Computed values

compound  space group  method  result
In3La7Ba2O3  Cmmm  DFT-PBE  unit cell volume (30 atoms) 834.6 Å³; volume per atom 27.82 Å³
Ga2Pd9Hf  P4/mmm  HISS  unit cell volume (12 atoms) 180.6 Å³
Ni2Hf2Si3  Cmcm  DFT (r2SCAN)  unit cell volume 401.0 Å³; number of atoms in the cell 28
TiLuSeO6  P312  DFT-PBE  unit cell volume (Z = 1) 107.0 Å³